| Crystal | Symmetry | Case | Method | Remark | Result |
|---|---|---|---|---|---|
| Ca2MnHfO6 | P2_1/c | - | HSE06 | - | calculated min. direct gap 3.71 eV; calculated band-gap energy (incl. SOC) 3.68 eV |
| Sc2BiAs | R-3m | - | r2SCAN | - | modulus of rigidity (G) 44.5 GPa; E 112 GPa; Poisson's coefficient ν 0.26; D_calc 6.57 g/cc; bulk modulus (K) 76.6 GPa; elastic anisotropy (universal index) 0.63 |
| amorphous Ga2O3 | - | Si on Ga's site, mean over sites | HSE06 | this method missed its lab check; a learned potential made the glass; only 2 of 6 sites gave a value | vertical defect level above E_v, charge state -1 to 0 1.44 eV; vertical charge transition level below the CBM, charge -1 to 0 2.33 eV |
| ordered MgSe0.5S0.5(100) | P-4m2 | - | r2SCAN | - | specific surface energy 0.60 J m⁻² |
| pyrite-type ZnS2 | - | - | r²SCAN + SOC | - | electrical conductivity per relaxation time σ/τ of the undoped material at 900 K 0.00029 ×10¹⁸ per Ω m s |
| Cu4FeGe2S7 | C2 | - | r²SCAN and PBEsol+U | - | maximum polar-mode LO frequency ω_LO 394 cm⁻¹ |
| HfFe4Sb | F-43m | - | r2SCAN | - | formation enthalpy -0.12 eV/atom |
| MnPdTiSe4 | Cm | - | r2SCAN | - | Mn atomic magnetic moment μ(Mn) 4.04 μ_B; Pd atomic magnetic moment μ(Pd) -0.37 μ_B; Ti atomic magnetic moment μ(Ti) 0.17 μ_B |
| Ba3Ca2Si2N6 | C2/c | V_Si defect, under the most favorable growth conditions for the defect | r²SCAN with HSE06 band edges | - | formation energy E_f of the defect with charge +4 for a Fermi level at the top of the valence band 0.75 eV; formation energy E_f of the defect with charge +3 for a Fermi level at the top of the valence band 1.50 eV; formation energy E_f of the defect with charge +2 for a Fermi level at the top of the valence band 0.77 eV; formation energy E_f of the defect with charge +1 for a Fermi level at the top of the valence band 2.29 eV; formation energy E_f of the defect with charge -1 for a Fermi level at the top of the valence band 5.71 eV; formation energy E_f of the defect with charge -2 for a Fermi level at the top of the valence band 7.84 eV |
| C14H17N3O3 | P-1 | - | r²SCAN+rVV10 shifted to the HSE06 gap | - | static index of refraction (electronic only) 1.81; ε_inf 3.28; n(589 nm) 1.89; Δn(λ → ∞) 0.437; double refraction for 589 nm light 0.568; optical absorption edge at 1 μm⁻¹ (direct transitions only) 2.47 eV |
| LaIr2In5 | Immm | - | r2SCAN | - | ω_p 4.27 eV; √⟨v_F²⟩ 5.89 ×10⁵ m/s; electrical resistivity times electron MFP 17.2 ×10⁻¹⁶ Ω m²; lowest free-carrier plasma energy 3.79 eV; ħω_p (max) 4.55 eV; figure of merit ρλ along the optimal transport axis 15.5 ×10⁻¹⁶ Ω m² |
| spinel MnCr2S4 | Fd-3m | - | optB86b-vdW | - | formation enthalpy -0.76 eV/atom |